1. Th₇Te₁₂ (P-6): r2SCAN+rVV10 G 34.0 GPa, Young's modulus E 88.6 GPa, Poisson's ratio ν 0.30, theoretical density 8.86 g/cc, inverse volume compressibility 75.2 GPa, universal anisotropy index A^U 0.48
2. wurtzite CdSe (P63mc), +1% biaxial strain in the (10-10) plane, other dimensions held: HSE06 theoretical E_g 1.50 eV [experiment: unstrained CdSe (hexagonal, P63mc): band gap 1.7 eV]
3. AuTeI (P2₁/c), hole carriers: r2SCAN+SOC (remark: The undoped crystal's own electrons and holes change the coefficient by 10 μV/K or more up to 10¹⁸ per cm³ at 600 K and up to 10¹⁹ at 900 K, and the second set's often at heavier doping and lower temperature too. Those values hang on the gap, and on giving electrons and holes the same relaxation time. r2SCAN usually makes a gap too narrow. HSE06 gives these bands a gap of 1.15 eV) Seebeck coefficient (1e+18 cm⁻³ doping, 900 K) 11 uV/K, Seebeck coefficient (1e+19 cm⁻³ doping, 900 K) 444 uV/K, Seebeck coefficient (1e+20 cm⁻³ doping, 900 K) 338 uV/K, Seebeck coefficient (1e+21 cm⁻³ doping, 900 K) 154 uV/K
4. 2H-WS2 (P63/mmc), P on S's site, in the growth that favours it most: r2SCAN+rVV10 with HSE06 band edges defect formation energy of the 0 charge state for E_F at the valence band edge 1.26 eV, defect formation energy of the -1 charge state for E_F at the valence band edge 1.36 eV
5. Ti₂Nb₃W₅Si₈N₂₂ (P-6m2): r2SCAN ΔE_f -1.17 eV/atom
6. rutile SnO₂ (P4₂/mnm), nitrogen-aluminum pair (NO–AlSn): r2SCAN (remark: Al_Sn–N_O(+3) has rearranged away from the named sites) ε(+4/+3) − E_v 0.30 eV, ε(+3/−1) − E_v 0.75 eV
7. CaAu₂SnS₄ (I222): r2SCAN+SOC Seebeck tensor component S_aa at 900 K without doping -556 uV/K, undoped b-axis Seebeck coefficient at 900 K -49 uV/K, S_c (undoped, 900 K) 317 uV/K
8. FeGeAsO (P4/nmm): r2SCAN+rVV10 (remark: In frozen waves, with the same functional and other k-points, the mode nearest to the one at 323 cm⁻¹ lies at 282, so that frequency is doubtful) percent change in lattice parameter a per 1% change in volume 0.10, linear strain along c (%) per 1% increase in volume 0.79
9. SrC₂ (C2/m), using the CaC₂ cell parameters: LDA theoretical E_g 1.59 eV
10. Pt₄GaSi (P4/mmm): LAK DOS near E_F (about ±0.2 eV) 0.168 states/eV per atom
11. Na₂Sn₂Se₃ (I2₁3), neutral selenium vacancy (VSe), at the Se-rich extreme: r2SCAN+rVV10 defect formation enthalpy ΔH_f 2.33 eV
12. Nd₂Cu(SO₄)₂(TeO₃)₂ (P-1), absolute temperature 300 K: r2SCAN constant-volume heat capacity 2.09 MJ/(m³ K)